{"compound": "EuSn3", "space_group": "Pm-3m, No. 221", "method": "r2SCAN+U", "paramagnetic Curie–Weiss temperature [K]": -108, "speed of the fastest magnons [km s⁻¹]": 4.1}
{"compound": "CsKCuBr4", "space_group": "P21/m, No. 11", "method": "r2SCAN+U+rVV10", "paramagnetic Curie–Weiss temperature [K]": -8.3}
{"compound": "Na3IrCl7", "space_group": "Cm, No. 8", "method": "r2SCAN+rVV10", "paramagnetic Curie–Weiss temperature [K]": -0.62}
{"compound": "Ca2TaMoO6", "space_group": "C2/m, No. 12", "method": "r2SCAN+U", "paramagnetic Curie–Weiss temperature [K]": -115}